Calculated properties

With r2SCAN meta-GGA, we obtain for the (11-20) facet of As2K2PbSn in P3m1 (8.4 Å thin film) a surface formation energy of 0.42 J m-2. Calculations on the (100) facet of Nb6TaW3 in P21/m with r2SCAN meta-GGA yield a surface formation energy of 2.87 J m-2. Calculations on the (105) facet of CaCo2Si2 in I4/mmm (non-spin-polarized) with r2SCAN meta-GGA yield a surface formation energy of 1.63 J m-2. With r2SCAN meta-GGA, we obtain for the (100) surface of ZnSi3ON4 in C2/m a surface formation energy of 1.20 J m-2. With r2SCAN+rVV10, we obtain for the (100) facet of AgTe5 in Cmcm a surface formation energy of 0.36 J m-2. With r2SCAN meta-GGA, we obtain for the (001) surface of Cu5AuSn2 in Pmm2 a surface formation energy of 0.83 J m-2. Calculations on the (100) facet of AgLaO6Ti2 in Pc with r2SCAN meta-GGA yield a surface formation energy of 1.15 J m-2. Calculations on the (11-20) facet of BaCu2S4Sn in P3121 with r2SCAN+rVV10 (remark: may be polar) yield a surface formation energy of 0.69 J m-2.